Calculated properties

Within r²SCAN, Ti2VC3 [Immm] is found to have a unit-cell volume (Z = 2) of 116.2 Å³ and a volume per atom of 9.680 Å³.

Within MACE-MPA-0 (machine-learned potential), Sr2RuSnO6 [P4/mmm] is found to have a unit cell volume of 132.9 Å³, a number of formula units Z of 1 and a volume per atom of 13.29 Å³.